formula & space group & system & method & remark & result \\
\hline
magnesium zinc selenide (MgZnSe$_2$) & I$\bar{4}$2d, #122 & antisite Se on the Zn sublattice (Se$_\text{Zn}$) & r2SCAN+rVV10 with HSE06 band edges & further charges may be stable & emission width at 300 K (hole capture at charge -2) 0.39 eV \\
HfZrO4 & P21 & Y on Hf's site & r2SCAN with HSE06 band edges & - & emission width at 300 K (electron capture at charge 0) 0.65 eV \\
double perovskite barium indium tantalate & - & vacancy on the Ta sublattice (V$_\text{Ta}$) & r2SCAN with HSE06 band edges & - & emission width at 300 K (electron capture at charge -1) 0.95 eV \\
Sr2CrN3 & P-1 & N vacancy, site 2i at 0.4 0.84 0.91 & r2SCAN with HSE06 band edges & - & emission width at 300 K (hole capture at charge 0) 0.42 eV \\
α-aluminum fluoride & R$\bar{3}$c, #167 & Cu at an interstitial site (Cu$_\text{i}$) & hybrid DFT (HSE06) & - & emission width at 300 K (electron capture at charge +2) 0.91 eV \\
SiSe$_2$ (silicon diselenide) & P2$_1$/c, #14 & P on the Si site (P$_\text{Si}$), site 4e at 0.36 0.2 0.36 & r2SCAN+rVV10 with HSE06 band edges & - & emission width at 300 K (electron capture at charge +1) 0.41 eV \\
arsenopyrite-type rhodium diphosphide & P2$_1$/c, #14 & H at an interstitial site (H$_\text{i}$) & r2SCAN with HSE06 band edges & further charges may be stable & emission width at 300 K (hole capture at charge -1) 0.29 eV \\
BaNb$_2$O$_6$ (barium metaniobate) & Pbam, #55 & Co on the Nb site (Co$_\text{Nb}$) & r2SCAN with HSE06 band edges & - & emission width at 300 K (electron capture at charge -1) 0.59 eV \\
Ga$_7$BN$_8$ & Cm, #8 & antisite N on the Ga sublattice (N$_\text{Ga}$), site 4b at 0.27 0.25 0.51 & hybrid DFT (HSE06) & further charges may be stable & emission width at 300 K (electron capture at charge +1) 0.57 eV \\
Sr3Al3Ge2SbO14 & P321 & F on O's site, site 2d at 1/3 2/3 0.82 & r2SCAN with HSE06 band edges & - & emission width at 300 K (hole capture at charge -1) 0.80 eV \\
indium gallium oxide (InGa$_3$O$_6$) & P$\bar{1}$, #2 & N on the O site (N$_\text{O}$), site 2i at 0.46 0.35 0.93 & r2SCAN with HSE06 band edges & - & emission width at 300 K (electron capture at charge 0) 0.62 eV \\
ferroelectric LiNbO3 & R3c & interstitial Nb & hybrid DFT (HSE06) & further charges may be stable & emission width at 300 K (hole capture at charge +4) 0.68 eV \\
spinel zinc gallate & Fd$\bar{3}$m, #227 & N on the O site (N$_\text{O}$) & r2SCAN with HSE06 band edges & - & emission width at 300 K (electron capture at charge 0) 0.64 eV \\
beta-antimony tetroxide & C2/c, #15 & C on the O site (C$_\text{O}$), site 8f at 0.19 0.45 0.68 & r2SCAN with HSE06 band edges & - & emission width at 300 K (electron capture at charge 0) 0.55 eV \\
beta-lithium phosphate & - & C on the O site (C$_\text{O}$), site 4b at 0.21 0.69 0.4 & r2SCAN with HSE06 band edges & - & emission width at 300 K (hole capture at charge -1) 0.84 eV \\
theta-alumina & - & N on the O site (N$_\text{O}$), site 4i at 0.5 0 0.76 & hybrid DFT (HSE06) & - & emission width at 300 K (hole capture at charge -1) 0.81 eV \\